DFT results

Formula & Symmetry & System & Theory & Computed band gap [eV] \\
\hline
Ac$_2$UNpO$_8$ & P$\bar{1}$, triclinic & - & r²SCAN & 0.66 \\
BaScGa$_2$ & P4/mmm, tetragonal & - & r²SCAN & 0.00 \\
PbAs$_2$O$_6$ & P$\bar{3}$1m, trigonal & - & DD-r2SCANH with spin-orbit coupling & 4.60 \\
SiCN$_2$ & Pmn2$_1$, orthorhombic & +3% (001) biaxial strain, out-of-plane dimension fixed & mTASK & 2.51 \\
LaMg$_2$ZnP$_3$ & P6$_3$/mmc, hexagonal & - & HSE06 & 1.10 \\
SrCaPb & Pnma, orthorhombic & - & G0W0 with spin-orbit coupling & 0.61 \\
Rb$_2$MnSiSe$_4$ & Fddd, orthorhombic & - & r2SCAN+rVV10 & 2.20 \\
LiAlS$_2$ & R$\bar{3}$m, rhombohedral & - & DD-r2SCANH+SOC & 3.68 \\